Calculated properties

With r2SCAN+rVV10 with HSE06 band edges, we obtain for tetradymite-type Sb2Te2Se a p type limit above valence band of -0.46 eV and a n type limit below conduction band of 0.05 eV.
With r2SCAN with HSE06 band edges, we obtain for clinopyroxene CaZnGe2O6 (C2/c) a p type limit above valence band of 1.78 eV and a n type limit below conduction band of 0.21 eV.
Calculations on Mg2ZnSe2S (Cmc21) with r2SCAN with HSE06 band edges yield a p type limit above valence band of 0.15 eV and a n type limit below conduction band of 0.07 eV.
With r2SCAN+rVV10 with HSE06 band edges, we obtain for Ba3SnP3 (P2_1/c) a p type limit above valence band of -0.25 eV.
With r2SCAN with HSE06 band edges, we obtain for chalcopyrite Ga0.5Al0.5As (I-42d) a p type limit above valence band of -0.52 eV and a n type limit below conduction band of -0.07 eV.
With r2SCAN+rVV10 with HSE06 band edges, we obtain for C8H20Cl4N2Pb (P2_1/c) (remark: By its imaginary polar vibration the perfect crystal would distort at 0 K, and these numbers are for the undistorted form) a p type limit above valence band of 1.11 eV.
Calculations on PdGeO4 (C2/m) with r2SCAN+rVV10 with HSE06 band edges (remark: only lower bounds) yield a p type limit above valence band of 0.89 eV and a n type limit below conduction band of -0.72 eV.
Calculations on Al4CO4 (Cmc2_1) with r2SCAN with HSE06 band edges yield a p type limit above valence band of 1.37 eV and a n type limit below conduction band of -0.46 eV.
Calculations on Al5C3N (P6_3mc) with r2SCAN with HSE06 band edges yield a p type limit above valence band of 1.20 eV and a n type limit below conduction band of 0.49 eV.
Calculations on MgAl2SiN4 (I-42m) with r2SCAN with HSE06 band edges yield a p type limit above valence band of 1.95 eV and a n type limit below conduction band of 0.00 eV.
With r2SCAN with HSE06 band edges, we obtain for Ti2RhIrAs2 (Pm) a p type limit above valence band of -0.19 eV and a n type limit below conduction band of 0.27 eV.